DFT results

C4 Nb3 Ti3 in P3m1, No. 156 was studied in PET-OMAD-S (machine-learned potential), where its conventional cell volume (Z = 1) equals 126.0 Å³.